Simulation summary

DFT (r2SCAN) predicts that Cs$_2$LiScCl$_6$ [Fm$\bar{3}$m] has a cell volume of 1084 Å³ and a number of formula units Z of 4.
DFT (r2SCAN) gives Sr2PtAl [R3m] a cell volume (hexagonal axes, 12 atoms) of 408.9 Å³ and a volume per atom of 34.07 Å³.
PET-OMat-S (machine-learned potential) gives CrMn2Ni3P3 [Amm2] a cell volume (Z = 2) of 206.5 Å³.
PET-OMat-S+D3(BJ) (machine-learned potential) predicts that Te [C2] has a cell volume of 196.4 Å³, a number of atoms in the cell of 6 and a volume per atom of 32.73 Å³.
DFT (PBEsol) gives BaMnFeP2 [I-4m2] a cell volume (Z = 2) of 174.5 Å³ and a volume per atom of 17.45 Å³.
DFT (r2SCAN) gives BaNi6As2 [P4/mmm] a cell volume of 142.2 Å³, a number of atoms in the cell of 9 and a volume per atom of 15.80 Å³.
HSE12s predicts that WSiO$_4$ [I4$_1$md] has a cell volume of 221.5 Å³ and a number of formula units Z of 4.
r2SCAN+U gives MnRhPuO6 [C2/c] a cell volume of 412.2 Å³ and a number of atoms in the cell of 36.
hybrid DFT (HSE06) predicts that Ti$_6$BAs$_2$ [P$\bar{6}$2m] has a cell volume (9 atoms) of 131.4 Å³.
DFT (PBEsol) predicts that Fe$_2$Ru$_9$Cu [P4/mmm] has a cell volume of 152.9 Å³ and a number of formula units Z of 1.
DFT (r2SCAN) predicts that Cr7Ge [R-3m] has a cell volume (hexagonal axes, Z = 3) of 314.6 Å³.
DFT (PBE) gives Ni [Fm$\bar{3}$m] a cell volume of 43.52 Å³ and a number of atoms in the cell of 4.
sX-LDA gives In$_2$Ga$_2$P$_3$Sb [Cmm2] a cell volume of 391.0 Å³ and a number of formula units Z of 2.
r2SCAN+SOC predicts that Cd$_2$AuAg [Fm$\bar{3}$m] has a cell volume (Z = 4) of 298.0 Å³.
DFT (r2SCAN) gives NdMnSi [P4/nmm] a cell volume of 125.9 Å³, a number of atoms in the cell of 6 and a volume per atom of 20.98 Å³.
DFT (r2SCAN) gives Sr2NiPt4Sn3 [P-4m2] a cell volume of 220.0 Å³ and a number of formula units Z of 1.